DFT results

Crystal & Space group & Functional & Result \\
\hline
gallium vanadium oxide GaV$_{2}$O$_{5}$ & C2/c & r2SCAN+U & shear modulus 72.6 GPa; Young's modulus 188 GPa; Poisson ratio 0.30; density 4.40 g/cm³; hydrostatic bulk modulus 150 GPa; universal anisotropy index 0.41 \\
Al1 Cl6 Na1 Rb2 & Fm$\bar{3}$m, no. 225 & r2SCAN+rVV10 & electrons per atom (filled shells, Rb 4p) 6.0; band centre from the valence band top (filled shells, Rb 4p) -8.62 eV; electrons per atom (filled shells, Al 3p) 1.6; electrons per atom (filled shells, Cl 3p) 5.6; band centre from the valence band top (filled shells, Cl 3p) -1.46 eV \\
MgAu$_{4}$ intermetallic & I4/m & r2SCAN meta-GGA & colour CIELAB (L*) 86; colour CIELAB (a*) 5; colour CIELAB (b*) 13; colour CIELAB (C*) 14 \\
CuAl intermetallic & P2$_{1}$/m & r2SCAN meta-GGA & phonon energy below which half of the resistivity at 77 K lies 13 meV \\